First-principles data

At the DFT (r2SCAN) level, orthorhombic Al3 In1 O6 (space group Pna2_1) shows a DOS effective mass of electrons m_de of 0.37 m_e, a density of states effective mass of holes m_dh of 12.90 m_e, a minimum energy separation to the next conduction band for states near the CBM of 1.70 eV, a minimum directional electron effective mass of 0.37 m_e, a heaviest principal electron mass of 0.39 m_e and an absolute CBM offset between spin channels of 0.00 eV.